DFT results

Calculations on Zn3PbSSe3 (space group Cm) (cell parameters taken from HgZn3SSe3) with DFT (r2SCAN) (remark: without LO-TO splitting) yield a highest Γ-point phonon frequency of 335 1/cm.
With DFT (r2SCAN), we obtain for Si3C2 (space group I-4m2) (remark: doubtful: it includes the strain energy of another functional's geometry) an E_f of 0.68 eV/atom.
Calculations on Al2In3SbAs4 (space group R3m) with PET-MAD-S 1.6 (machine-learned potential) yield an isotropic shear modulus μ (Hill approximation) of 28.47 GPa, an E_Hill of 73.44 GPa, an elastic stiffness coefficient c11 of 99.18 GPa, an elastic stiffness coefficient c12 of 38.57 GPa, an elastic stiffness coefficient c13 of 33.47 GPa and an elastic stiffness coefficient c33 of 114.5 GPa.
With hybrid DFT (HSE06), we obtain for the (001) surface plane of rossite (CaV2O6·4H2O) (outermost layer H, subsurface H and O, from the bulk band edges) an E_vac − E_VBM of 9.46 eV.
Calculations on melt-quenched amorphous hafnium lanthanum aluminum oxynitride (La/(Hf+La+Al) = 0.34, Al/(Hf+La+Al) = 0.16, N/(N+O) = 0.21) with r2SCAN+rVV10 (remark: a learned potential made the glass) yield a vibrational specific heat (harmonic, T = 100 K) of 0.136 kJ/(kg K), a vibrational specific heat (harmonic, T = 150 K) of 0.196 kJ/(kg K), a vibrational specific heat (harmonic, T = 200 K) of 0.242 kJ/(kg K), a vibrational specific heat (harmonic, T = 250 K) of 0.276 kJ/(kg K), a vibrational specific heat (harmonic, T = 300 K) of 0.300 kJ/(kg K) and a vibrational specific heat (harmonic, T = 400 K) of 0.332 kJ/(kg K).
Calculations on a Mg-on-In substitution complexed with an Al-on-In substitution in cubic indium sesquioxide with DFT (r2SCAN) (remark: the host may rearrange around Al_In–Mg_In(+1)) yield a binding energy Eb (positive means attraction) for (Al_In–Mg_In)[+] formed from Al_In[+] + Mg_In[0] of 0.24 eV.
With DFT (r2SCAN), we obtain for calcium iron tantalum nitride (CaFeTa2N4) (space group Cmcm) a Ca 3d contribution to N(EF) in states per eV per Ca atom of 0.015, a Fe 3d contribution to N(EF) in states per eV per Fe atom of 0.23, a Ta 5d contribution to N(EF) in states per eV per Ta atom of 0.15 and a N 2p contribution to N(EF) in states per eV per N atom of 0.042.
Calculations on Hf2Cr (space group P4/nmm) with r2SCAN+rVV10 yield a net magnetization of 0.00 μB per atom.